First-principles data

According to r2SCAN and r2SCAN+rVV10, SeF (P1) has a max. EO coefficient r_ij of 10.7 pm/V, a largest product of the cubed refractive index and the Pockels coefficient of 138 pm/V and a maximum electro-optic figure of merit n³r/ε (ε along the field) of 19.8 pm/V.
At the r2SCAN and r2SCAN+rVV10 level, Na₃Sr₃GaP₄ (P6₃mc) shows a max. EO coefficient r_ij of 2.47 pm/V, a largest product of the cubed refractive index and the Pockels coefficient of 45.9 pm/V and a maximum electro-optic figure of merit n³r/ε (ε along the field) of 2.97 pm/V.
At the r²SCAN level, Ba₃Pb₂(BO₃)₃Br (C222₁) shows a max. EO coefficient r_ij of 0.46 pm/V, a largest product of the cubed refractive index and the Pockels coefficient of 3.27 pm/V and a maximum electro-optic figure of merit n³r/ε (ε along the field) of 0.27 pm/V.
According to r²SCAN, BaAg2SiSeS3 (P1) has a max. EO coefficient r_ij of 5.26 pm/V, a largest product of the cubed refractive index and the Pockels coefficient of 72.4 pm/V and a maximum electro-optic figure of merit n³r/ε (ε along the field) of 5.69 pm/V.
According to r²SCAN, AgScCr2O8 (I-4m2) has a max. EO coefficient r_ij of 15.7 pm/V, a largest product of the cubed refractive index and the Pockels coefficient of 209 pm/V and a maximum electro-optic figure of merit n³r/ε (ε along the field) of 10.8 pm/V.
According to r2SCAN and r2SCAN+rVV10, BeSiSb₂ (I4̄2d) has a max. EO coefficient r_ij of 1.50 pm/V, a largest product of the cubed refractive index and the Pockels coefficient of 63.1 pm/V and a maximum electro-optic figure of merit n³r/ε (ε along the field) of 5.08 pm/V.
At the r2SCAN and r2SCAN+rVV10 level, ZnMoTeO₆ (P2₁2₁2) shows a max. EO coefficient r_ij of 4.45 pm/V, a largest product of the cubed refractive index and the Pockels coefficient of 40.6 pm/V and a maximum electro-optic figure of merit n³r/ε (ε along the field) of 3.18 pm/V.
At the r²SCAN level, Cs2Al2Si3O10 (Fdd2) shows a max. EO coefficient r_ij of 0.86 pm/V, a largest product of the cubed refractive index and the Pockels coefficient of 3.25 pm/V and a maximum electro-optic figure of merit n³r/ε (ε along the field) of 0.51 pm/V.